Computed values

PBE0 predicts that hexagonal LiNaO2 (space group P63/mmc) has a PBE0 band gap of 4.47 eV.
PBE0 predicts that tetragonal ZnPdC4N4 (space group P42/mcm) has a PBE0 band gap of 6.66 eV.